When LiAlP₂S₆ (C2/c, monoclinic) is calculated with r2SCAN+rVV10, the vibrational entropy (50 K) is 17 J/(mol K), the vibrational entropy (100 K) is 62 J/(mol K), the vibrational entropy (200 K) is 158 J/(mol K), the vibrational entropy (298 K) is 235 J/(mol K), the vibrational entropy (600 K) is 392 J/(mol K) and the vibrational entropy (1000 K) is 515 J/(mol K). When NiAs-type CrTe is calculated with r²SCAN, the vibrational entropy (50 K) is 11.8 J/(mol K), the vibrational entropy (100 K) is 33.2 J/(mol K), the vibrational entropy (200 K) is 63.4 J/(mol K), the vibrational entropy (298 K) is 82.4 J/(mol K), the vibrational entropy (600 K) is 116.6 J/(mol K) and the vibrational entropy (1000 K) is 142.0 J/(mol K). We ran r2SCAN+U on Mn₂O₃F (Amm2, orthorhombic) and found that its vibrational entropy (50 K) is 3.0 J/(mol K), its vibrational entropy (100 K) is 17.4 J/(mol K), its vibrational entropy (200 K) is 58.8 J/(mol K), its vibrational entropy (298 K) is 97.8 J/(mol K), its vibrational entropy (600 K) is 186.6 J/(mol K) and its vibrational entropy (1000 K) is 259.2 J/(mol K). We ran r2SCAN+U on La₂ZnCoO₆ (R3̄, rhombohedral) and found that its vibrational entropy (50 K) is 16 J/(mol K), its vibrational entropy (100 K) is 59 J/(mol K), its vibrational entropy (200 K) is 148 J/(mol K), its vibrational entropy (298 K) is 222 J/(mol K), its vibrational entropy (600 K) is 376 J/(mol K) and its vibrational entropy (1000 K) is 499 J/(mol K). We ran r²SCAN on PrBi₂O₄Cl (P4/mmm, tetragonal) and found that its vibrational entropy (50 K) is 26.4 J/(mol K), its vibrational entropy (100 K) is 76.0 J/(mol K), its vibrational entropy (200 K) is 160.8 J/(mol K), its vibrational entropy (298 K) is 225.6 J/(mol K), its vibrational entropy (600 K) is 353.6 J/(mol K) and its vibrational entropy (1000 K) is 452.8 J/(mol K). We ran r²SCAN on CsSbF₆ (R3̄, rhombohedral) and found that its vibrational entropy (50 K) is 50.4 J/(mol K), its vibrational entropy (100 K) is 107.2 J/(mol K), its vibrational entropy (200 K) is 192.0 J/(mol K), its vibrational entropy (298 K) is 254.4 J/(mol K), its vibrational entropy (600 K) is 380.0 J/(mol K) and its vibrational entropy (1000 K) is 478.4 J/(mol K). We ran r2SCAN+rVV10 on CoV₂S₆ (C2/m, monoclinic) and found that its vibrational entropy (50 K) is 12.6 J/(mol K), its vibrational entropy (100 K) is 49.5 J/(mol K), its vibrational entropy (200 K) is 137.7 J/(mol K), its vibrational entropy (298 K) is 209.7 J/(mol K), its vibrational entropy (600 K) is 354.6 J/(mol K) and its vibrational entropy (1000 K) is 467.1 J/(mol K). We ran r2SCAN+rVV10 on Ba₆Te₃SeS₂ (C2/m, monoclinic) and found that its vibrational entropy (50 K) is 97 J/(mol K), its vibrational entropy (100 K) is 244 J/(mol K), its vibrational entropy (200 K) is 431 J/(mol K), its vibrational entropy (298 K) is 547 J/(mol K), its vibrational entropy (600 K) is 754 J/(mol K) and its vibrational entropy (1000 K) is 906 J/(mol K). When Ho₃ScO₆ (R3̄, rhombohedral) is calculated with r²SCAN, the vibrational entropy (50 K) is 13 J/(mol K), the vibrational entropy (100 K) is 50 J/(mol K), the vibrational entropy (200 K) is 133 J/(mol K), the vibrational entropy (298 K) is 205 J/(mol K), the vibrational entropy (600 K) is 359 J/(mol K) and the vibrational entropy (1000 K) is 481 J/(mol K). When K₃V₅O₁₄ (P31m, trigonal) is calculated with r²SCAN, the vibrational entropy (50 K) is 62 J/(mol K), the vibrational entropy (100 K) is 169 J/(mol K), the vibrational entropy (200 K) is 359 J/(mol K), the vibrational entropy (298 K) is 508 J/(mol K), the vibrational entropy (600 K) is 832 J/(mol K) and the vibrational entropy (1000 K) is 1093 J/(mol K). When MgZn2P2 (P-3m1) is calculated with r²SCAN, the vibrational entropy (50 K) is 13.5 J/(mol K), the vibrational entropy (100 K) is 48.0 J/(mol K), the vibrational entropy (200 K) is 109.5 J/(mol K), the vibrational entropy (298 K) is 153.5 J/(mol K), the vibrational entropy (600 K) is 237.0 J/(mol K) and the vibrational entropy (1000 K) is 300.0 J/(mol K). We ran r2SCAN+U on In2GaVO6 (R3) and found that its vibrational entropy (50 K) is 9 J/(mol K), its vibrational entropy (100 K) is 41 J/(mol K), its vibrational entropy (200 K) is 119 J/(mol K), its vibrational entropy (298 K) is 189 J/(mol K), its vibrational entropy (600 K) is 340 J/(mol K) and its vibrational entropy (1000 K) is 462 J/(mol K). When Ba₄Ir₆O₁₉ (I23, cubic) is calculated with r²SCAN, the vibrational entropy (50 K) is 58 J/(mol K), the vibrational entropy (100 K) is 180 J/(mol K), the vibrational entropy (200 K) is 418 J/(mol K), the vibrational entropy (298 K) is 618 J/(mol K), the vibrational entropy (600 K) is 1056 J/(mol K) and the vibrational entropy (1000 K) is 1406 J/(mol K). We ran r²SCAN on Ag2NiCr3Se8 (R-3m) and found that its vibrational entropy (50 K) is 57 J/(mol K), its vibrational entropy (100 K) is 174 J/(mol K), its vibrational entropy (200 K) is 363 J/(mol K), its vibrational entropy (298 K) is 490 J/(mol K), its vibrational entropy (600 K) is 727 J/(mol K) and its vibrational entropy (1000 K) is 903 J/(mol K). When ordered Mg₀.₇₅Hg₀.₂₅S (P4̄3m, cubic) is calculated with r²SCAN, the vibrational entropy (50 K) is 8.2 J/(mol K), the vibrational entropy (100 K) is 20.2 J/(mol K), the vibrational entropy (200 K) is 42.6 J/(mol K), the vibrational entropy (298 K) is 59.4 J/(mol K), the vibrational entropy (600 K) is 92.2 J/(mol K) and the vibrational entropy (1000 K) is 117.2 J/(mol K). When Rb₂Li₁₄Pb₃O₁₄ (Immm, orthorhombic) is calculated with r²SCAN, the vibrational entropy (50 K) is 50 J/(mol K), the vibrational entropy (100 K) is 152 J/(mol K), the vibrational entropy (200 K) is 393 J/(mol K), the vibrational entropy (298 K) is 617 J/(mol K), the vibrational entropy (600 K) is 1109 J/(mol K) and the vibrational entropy (1000 K) is 1511 J/(mol K). We ran r2SCAN+rVV10 on CdS₂O₃·2H₂O (P2₁/c, monoclinic) and found that its vibrational entropy (50 K) is 24 J/(mol K), its vibrational entropy (100 K) is 67 J/(mol K), its vibrational entropy (200 K) is 148 J/(mol K), its vibrational entropy (298 K) is 211 J/(mol K), its vibrational entropy (600 K) is 354 J/(mol K) and its vibrational entropy (1000 K) is 478 J/(mol K). When TlTbP2Se6 (P21) is calculated with r2SCAN+rVV10, the vibrational entropy (50 K) is 69 J/(mol K), the vibrational entropy (100 K) is 164 J/(mol K), the vibrational entropy (200 K) is 296 J/(mol K), the vibrational entropy (298 K) is 384 J/(mol K), the vibrational entropy (600 K) is 550 J/(mol K) and the vibrational entropy (1000 K) is 676 J/(mol K). We ran r²SCAN on Ca₃Rh₂Ge₃O₁₂ garnet and found that its vibrational entropy (50 K) is 14 J/(mol K), its vibrational entropy (100 K) is 68 J/(mol K), its vibrational entropy (200 K) is 214 J/(mol K), its vibrational entropy (298 K) is 346 J/(mol K), its vibrational entropy (600 K) is 640 J/(mol K) and its vibrational entropy (1000 K) is 880 J/(mol K). When BaPtGe (P2₁3, cubic) is calculated with r²SCAN, the vibrational entropy (50 K) is 22.5 J/(mol K), the vibrational entropy (100 K) is 55.8 J/(mol K), the vibrational entropy (200 K) is 100.5 J/(mol K), the vibrational entropy (298 K) is 129.0 J/(mol K), the vibrational entropy (600 K) is 180.3 J/(mol K) and the vibrational entropy (1000 K) is 218.4 J/(mol K). We ran r²SCAN on Sc₃BO₆ (Cmc2₁, orthorhombic) and found that its vibrational entropy (50 K) is 3 J/(mol K), its vibrational entropy (100 K) is 22 J/(mol K), its vibrational entropy (200 K) is 80 J/(mol K), its vibrational entropy (298 K) is 138 J/(mol K), its vibrational entropy (600 K) is 278 J/(mol K) and its vibrational entropy (1000 K) is 396 J/(mol K). When MgRuO₄ (P2/c, monoclinic) is calculated with r²SCAN, the vibrational entropy (50 K) is 3.6 J/(mol K), the vibrational entropy (100 K) is 18.0 J/(mol K), the vibrational entropy (200 K) is 58.8 J/(mol K), the vibrational entropy (298 K) is 97.2 J/(mol K), the vibrational entropy (600 K) is 185.4 J/(mol K) and the vibrational entropy (1000 K) is 257.4 J/(mol K). We ran r²SCAN on Rb₂Pt(IO₃)₆ (R3̄, rhombohedral) and found that its vibrational entropy (50 K) is 84 J/(mol K), its vibrational entropy (100 K) is 232 J/(mol K), its vibrational entropy (200 K) is 483 J/(mol K), its vibrational entropy (298 K) is 678 J/(mol K), its vibrational entropy (600 K) is 1083 J/(mol K) and its vibrational entropy (1000 K) is 1412 J/(mol K). When Cu₂HgGeTeS₃ (Cm, monoclinic) is calculated with r²SCAN, the vibrational entropy (50 K) is 50.4 J/(mol K), the vibrational entropy (100 K) is 117.6 J/(mol K), the vibrational entropy (200 K) is 222.4 J/(mol K), the vibrational entropy (298 K) is 294.4 J/(mol K), the vibrational entropy (600 K) is 428.8 J/(mol K) and the vibrational entropy (1000 K) is 529.6 J/(mol K).